First-principles data

- Pt2SbS4 (I41/a): r²SCAN interband ε2 (0.5 eV) 10, interband ε2 (0.75 eV) 6.7, interband ε2 (1 eV) 7.4, interband ε2 (1.25 eV) 7.5, interband ε2 (1.5 eV) 8.7, interband ε2 (2 eV) 7.0
- P2Sr2Zn (#36), at 300 K: r2SCAN+rVV10 median free path (heat carriers) 9.6 nm, median speed (heat carriers) 2.3 km/s, median lifetime (heat carriers) 4.7 ps
- AsCaIr (#63): r²SCAN width of hyperbolic range 0.54 eV, mean interband ε2 from 800 to 2500 nm 22
- Ra3Ni2H12 (P-3m1): r²SCAN mean Bader charge (Ra) 1.48 e, mean Bader charge (Ni) 0.38 e, mean Bader charge (H) -0.43 e
- AlTe (#194), conduction-band electrons: HSE06 with spin–orbit coupling Seebeck coefficient at 300 K (doping 1e+18 per cm³) -558 μV/K, Seebeck coefficient at 300 K (doping 1e+19 per cm³) -361 μV/K, Seebeck coefficient at 300 K (doping 1e+20 per cm³) -173 μV/K, Seebeck coefficient at 300 K (doping 1e+21 per cm³) -41 μV/K
- NiV4 (#69), at 12 GPa: r²SCAN volume 11.9 Å³/atom
- demicheleite-(Br) (BiSBr) (Pnma), at 300 K: r2SCAN+rVV10 lattice thermal conductivity 1.2 W/(m K), isotopically pure lattice thermal conductivity 1.2 W/(m K), lattice thermal conductivity in 100 nm grains 0.96 W/(m K), lattice thermal diffusivity 0.83 mm²/s, isochoric heat capacity 1.44 MJ/(m³ K), heat capacity weighted anharmonic linewidth percent of frequency 2.7
- Y2Te4O11 (C2/c), at 600 K: r²SCAN lattice thermal conductivity 1.6 W/(m K), isotopically pure lattice thermal conductivity 1.6 W/(m K), lattice thermal conductivity in 100 nm grains 1.4 W/(m K), lattice thermal diffusivity 0.59 mm²/s, isochoric heat capacity 2.65 MJ/(m³ K), heat capacity weighted anharmonic linewidth percent of frequency 5.5
- Ce2Se6Tl3Y (#12): r2SCAN+rVV10 energy above hull 3 meV/atom, cohesive energy 4.61 eV/atom, density 6.68 g/cm³
- CdPb2Se4Sn (#160), -0.8% uniaxial strain along [0001]: GGA-PBEsol lowest optical phonon at the zone centre (negative if imaginary) 44.63 cm⁻¹
- Cs2MnTe2 (#72), at 300 K: r2SCAN+rVV10 median free path (heat carriers) 13 nm, median speed (heat carriers) 1.3 km/s, median lifetime (heat carriers) 7.2 ps
- K2PtRh2Se6 (C2/m): r2SCAN+rVV10 energy above hull 9 meV/atom, cohesive energy 4.03 eV/atom, density 5.88 g/cm³, formation energy with spin-orbit coupling -0.765 eV/atom
- La5N6Nb (#12): r²SCAN width of hyperbolic range 0.00 eV, mean interband ε2 from 800 to 2500 nm 6.9
- F5Fe2O2 (#74): r2SCAN+U elastic constant (C44) 21.2 GPa, elastic constant (C55) 19.8 GPa, elastic constant (C66) 38.8 GPa
- Te3Ti2 (100) (#12), 12.0 Å film: HSE (remark: doubtful: it includes the strain energy of another functional's geometry) surface energy 0.05 J/m2
- In4Mg2ScSr (#166): r²SCAN field gradient's asymmetry (Mg) 0.00, quadrupole coupling size (Mg) 4.12 MHz, highest NQR line (Mg) 1.24 MHz
- Al3(PO4)2F3·7H2O (P-1): r2SCAN+rVV10 mean Bader basin volume (Al) 3.1 Å³, mean Bader basin volume (H) 1.6 Å³, mean Bader basin volume (P) 2.7 Å³, mean Bader basin volume (O) 15.6 Å³, mean Bader basin volume (F) 13.5 Å³
- N5O4ScTi2Zn6 (#36): HSE calculated band gap 3.47 eV
- Bi2Ge3Te6 (#166): r2SCAN+rVV10 shear modulus 26.0 GPa, Young's modulus 63.3 GPa, Poisson ratio 0.22, density 7.01 g/cm³, hydrostatic bulk modulus 36.0 GPa, universal anisotropy index 1.1; vs experimental value: density 7.15 g/cm³ (hexagonal)
- O6Pb2PtPu (#12): r2SCAN+U sizes of spin moments (with spin-orbit coupling, Pt) 0.18 μB, sizes of spin moments (with spin-orbit coupling, Pu) 2.43 μB
- RbAcVS4 (P21/m): r2SCAN+rVV10 distance to the next valence band of its spin 0.03 eV
- vlodavetsite (Ca2Al(SO4)2ClF2·4H2O): r²SCAN (remark: without LO-TO splitting) top optical phonon 3500 cm-1
- BiS2Sc (#15): r2SCAN+rVV10 (remark: metallic, and in good metals electrons carry most of the heat) bulk over shear modulus 3.38, longitudinal sound speed 4.18 km/s, transverse sound speed 1.92 km/s, mean sound speed 2.17 km/s, Debye temperature 222 K, minimum lattice thermal conductivity 0.53 W/(m K)
- Cu2SiTe4 (#121), I_{Te} center, 5% I: r²SCAN lattice constant a 5.945 Å, lattice constant c 11.08 Å, mean distance from the doped site to its 3 nearest neighbours 2.650 Å, change in volume per atom 0.977 %
- Ca2SeTe (R-3m): r²SCAN static permittivity 11.5
- GaNi12Si3 (#123): r²SCAN plasma frequency 2.03 eV, rms Fermi velocity 1.71 ×10⁵ m/s, resistivity times mean free path 24.9 ×10⁻¹⁶ Ω m², lowest plasma frequency 1.94 eV, highest plasma frequency 2.07 eV, resistivity times mean free path along best axis 23.0 ×10⁻¹⁶ Ω m²
- As3CoHf5 (#62): r²SCAN (remark: metallic, and in good metals electrons carry most of the heat) bulk over shear modulus 1.75, longitudinal sound speed 4.70 km/s, transverse sound speed 2.68 km/s, mean sound speed 2.97 km/s, Debye temperature 336 K, minimum lattice thermal conductivity 0.80 W/(m K)
- rock-salt SY, pair of S_Y and Y_S antisite defects, charge: 0: r²SCAN (remark: ends as another defect, in which an exchanged atom lies far from the site that it was given) energy to exchange two nearby atoms 10.41 eV
- GeSi7 (#215): r²SCAN nearest neighbours (Si–Si) 2.36 Å, nearest neighbours (Ge–Si) 2.39 Å
- BiIrTi (#216): r²SCAN elastic constant (C11) 224 GPa, elastic constant (C12) 115 GPa, elastic constant (C44) 50.1 GPa
- Ag2Ba2PSb (#187), at 600 K: r2SCAN+rVV10 (remark: These force constants put the top of the spectrum at 240 cm⁻¹, where frozen waves give 228, so the fit is doubtful) lattice thermal conductivity (a) 0.95 W/(m K), lattice thermal conductivity (b) 0.95 W/(m K), lattice thermal conductivity (c) 0.79 W/(m K)
- Ti2TaAl3 (Cmmm): r²SCAN states at the Fermi level per eV per atom of its element (Ti 3d) 1.06, states at the Fermi level per eV per atom of its element (Ta 5d) 0.63, states at the Fermi level per eV per atom of its element (Al 3p) 0.16